[DFT-r2SCAN] NaH6TeO6F in R3: Kurtz–Perry effective second-harmonic generation coefficient d_KP = 0.64 pm/V, d_max for E(2ω) ∥ E(ω) = 1.48 pm/V, Miller's delta = 0.172 pm/V